DFT results

MnFe3B4 (space group #25) by PET-OMat-S (machine-learned potential) => conventional cell volume (Z = 1) 64.52 Å³
TiMo2Si2C5 (space group #160) by DFT-LDA => conventional cell volume (hexagonal axes, Z = 3) 346.6 Å³
Bi2TiAlO6 (space group #123) by PET-OMAD-S (machine-learned potential) => volume of the unit cell (10 atoms) 113.8 Å³, volume per atom 11.38 Å³
LuAlO3 (space group R32) by MACE-MPA-0 (machine-learned potential) => volume of the unit cell (hexagonal axes) 333.7 Å³, number of atoms in the cell 30, volume per atom 11.12 Å³
LaZn2Ge2 (space group #139) by r²SCAN => unit-cell volume (Z = 2) 198.5 Å³
In31VN32 (space group #221) by r²SCAN => volume of the unit cell (Z = 1) 801.9 Å³
TaWCr2C4 (space group C2/m) by r²SCAN (remark: doubtful) => conventional cell volume (16 atoms) 159.8 Å³
TiV2NbS8 (space group #6) by GGA-PBEsol => cell volume (Z = 1) 216.6 Å³, volume per atom 18.05 Å³